{"formula": "Mg2SnS3", "sg": "Immm", "xc": "SevenNet-l3i5 (machine-learned potential)", "cell volume V (Z = 2) [Å³]": 242.8}
{"formula": "Al₂BP₃", "sg": "I4̄m2, No. 119", "xc": "DFT-LDA", "unit-cell volume [Å³]": 203.3, "number of formula units Z": 2}
{"formula": "In5Te6", "sg": "C2/m", "xc": "r2SCAN+rVV10", "cell volume V (22 atoms) [Å³]": 668.8}
{"formula": "bismuth vanadium tetraoxide", "sg": "Ama2, No. 40", "xc": "r2SCAN meta-GGA", "unit-cell volume [Å³]": 428.2, "number of atoms in the cell": 24, "volume per atom [Å³]": 17.84}
{"formula": "perovskite BaS₃U", "xc": "r2SCAN meta-GGA", "conventional cell volume (20 atoms) [Å³]": 570.0}
{"formula": "Ag₁₆Al₁₅S₂₄SbSe₈", "sg": "P1, No. 1", "xc": "HSE06 hybrid DFT", "unit cell volume (64 atoms) [Å³]": 1438}
{"formula": "CaGeN", "sg": "P4/nmm", "xc": "r2SCAN meta-GGA", "volume of the unit cell [Å³]": 95.16, "number of formula units Z": 2, "volume per atom [Å³]": 15.86}
{"formula": "B₄Sc", "sg": "P4/mbm, No. 127", "xc": "r2SCAN meta-GGA", "cell volume V (Z = 4) [Å³]": 187.6}
{"formula": "SnGeTeS3", "sg": "P1", "xc": "MS1", "volume of the unit cell [Å³]": 185.2, "number of formula units Z": 1, "volume per atom [Å³]": 30.87}
{"formula": "W2Pd", "sg": "P4/nmm", "xc": "PET-OMat-S (machine-learned potential)", "cell volume V (6 atoms) [Å³]": 94.74}
{"formula": "IrMo₄RhTaW", "sg": "Pmm2, No. 25", "xc": "DFT (PBEsol)", "unit cell volume (Z = 1) [Å³]": 122.8}
{"formula": "InLiNbRh", "sg": "F4̄3m, No. 216", "xc": "r2SCAN meta-GGA", "unit cell volume (Z = 4) [Å³]": 251.4}
{"formula": "BiCsF₆K₂", "sg": "R3, No. 146", "xc": "rMS-RPBEl", "unit cell volume (hexagonal axes) [Å³]": 716.8, "number of formula units Z": 3}
{"formula": "Ba2CuTeO6", "sg": "I4/mmm", "xc": "SevenNet-l3i5 (machine-learned potential)", "volume of the conventional unit cell (20 atoms) [Å³]": 285.4}
{"formula": "Sb3SeS3", "sg": "P-1", "xc": "r2SCAN+D4", "cell volume V (14 atoms) [Å³]": 393.5}
{"formula": "CInSnV", "sg": "P3m1, No. 156", "xc": "DFT (PBE)", "volume of the unit cell (4 atoms) [Å³]": 79.92, "volume per atom [Å³]": 19.98}
{"formula": "zircon-type scandium(III) phosphate", "sg": "I4₁/amd, No. 141", "xc": "MACE-MPA-0 (machine-learned potential)", "volume of the conventional unit cell (Z = 4) [Å³]": 262.2, "volume per atom [Å³]": 10.93}
{"formula": "MgZr₂", "sg": "C2/m, No. 12", "xc": "PET-OMAD-S (machine-learned potential)", "unit-cell volume [Å³]": 134.6, "number of atoms in the cell": 6}
{"formula": "Ge₅O₂₄SiZn₁₂", "sg": "P1, No. 1", "xc": "rigid-ion Morse (force field)", "remark": "doubtful: the cell isn't fully relaxed", "unit cell volume (Z = 1) [Å³]": 549.1}
{"formula": "BeMg₂SeTe₂", "sg": "Imm2, No. 44", "xc": "HSE06 hybrid DFT", "unit cell volume [Å³]": 325.5, "number of formula units Z": 2}
{"formula": "Ba2MnPt3Sn4", "sg": "P-4m2", "xc": "r2SCAN meta-GGA", "cell volume [Å³]": 246.0, "number of formula units Z": 1}
{"formula": "B2 YIn", "sg": "Pm-3m", "xc": "DFT (PBEsol)", "cell volume V [Å³]": 50.86, "number of formula units Z": 1}
{"formula": "Cu₂La₃Si₄", "sg": "C2/m, No. 12", "xc": "r2SCAN meta-GGA", "volume of the unit cell [Å³]": 375.8, "number of formula units Z": 2, "volume per atom [Å³]": 20.88}
{"formula": "CaO₆SZr", "sg": "P312, No. 149", "xc": "HSE06 hybrid DFT", "unit-cell volume (9 atoms) [Å³]": 108.4}